When H<sub>2</sub>O (space group P4<sub>2</sub>nm, #102) is calculated with a switching path (energies and Berry phases in r2SCAN+rVV10), the ideal switching field is 131.1 MV/cm.
We ran a symmetry test for polarity (on r2SCAN+D4's structure) on H<sub>2</sub>SO<sub>4</sub> (space group C2/c, #15) and found that its ideal switching field is 0.0 MV/cm.
When Nb<sub>2</sub>Te<sub>6</sub>I (space group P2<sub>1</sub>/c, #14) is calculated with a symmetry test for polarity (on r2SCAN+rVV10's structure), the ideal switching field is 0.0 MV/cm.
When Fe<sub>2</sub>ZnGeO<sub>6</sub> (space group R3, #146) is calculated with a switching path (energies and Berry phases in r2SCAN+U), the ideal switching field is 33.1 MV/cm.